Simulation summary

formula & symmetry & system & method & remark & result \\
\hline
SrCaInN & Cmcm & (001) slab, 9.9-Å-thick slab & r2SCAN+SOC & - & vacuum work function 3.2 eV \\
YNi2Ga3 & P6/mmm & - & r2SCAN meta-GGA & - & unscreened free-carrier plasma energy ħω_p 3.82 eV; lowest unscreened intraband plasma energy over electric-field directions 3.61 eV; lowest bulk plasmon energy 14.77 eV; −ε1/ε2 at 633 nm 0.17; solar absorptance of an opaque sample 41 %; visible light transmittance of a 10 nm film 33 % \\
AgMgGe2O6 & C2/c & - & r2SCAN meta-GGA & - & b-axis electron effective mass 8.4 m0; electron effective mass at 14° from the normal to the ab plane 12 m0; electron effective mass at 14° from the a axis 23 m0 \\
B12SiC & R3m & - & rSCAN & doubtful: it includes the strain energy of another functional's geometry & enthalpy of mixing ΔH_mix from the R-3m end members B6C and B6Si 1.330 meV atom⁻¹ \\
chalcopyrite ZnSiP2 & I-42d & (110) surface & the study of adsorption in HSE06 (starting from r2SCAN's structures) & - & HSE06 adsorption energy of CO -0.34 eV \\
Ti3IrGa2 & P4/mmm & - & r2SCAN meta-GGA & - & net spin moment 0.0 μB/atom \\
Mg2Pd8Ag & C2/m & - & r2SCAN meta-GGA & - & reflectivity at 450 nm 55 %; reflectivity at 550 nm 61 %; reflectivity at 633 nm 63 %; reflectivity at 650 nm 63 % \\
AlSnF5 & Immm & - & HSE06 hybrid DFT & - & calculated lowest direct bandgap 5.38 eV; calculated band gap with SOC 4.91 eV; calculated SOC-corrected minimum direct gap 5.33 eV \\